With PBEsol+DMFT, we obtain for tetragonal MgRh$_4$CoGa$_2$ intermetallic (P4/mmm, tetragonal) (+2.4% shear strain between [001] and [110]) a largest screened d-shell local moment in the paramagnetic phase of 1.962 μB and a largest instantaneous d-shell magnetic moment of 2.083 μB.